DFT results

| Crystal | Symmetry | Theory | Share of the lattice thermal conductivity that is tunnelling between modes at 300 K by the Boltzmann equation in r2SCAN+U [%] | Mean width of the phonons, as a share of their frequency, at 300 K by the Boltzmann equation in r2SCAN+U [%] |
|---|---|---|---|---|
| CoMoTeO6 | #18 | Boltzmann equation in r2SCAN+U+rVV10 | 16.00 | 3.00 |